Q: What does r2SCAN with HSE06 band edges give for ScGe on Cd2SeTe(001) (remark: this method failed its lab check)?
A: The barrier height Φ_Bn is -0.14 eV and the barrier height Φ_Bp is 1.23 eV.

Q: What does r2SCAN with HSE06 band edges give for the Ga2AsSb(001)–Ti3Cu4 interface (remark: this method failed its lab check)?
A: The barrier height Φ_Bn is -0.02 eV and the barrier height Φ_Bp is 0.44 eV.